First-principles data

We ran r2SCAN on Mg(HSeO3)2 (space group P21/c) and found that its highest polar longitudinal optical phonon frequency is 3043 cm⁻¹.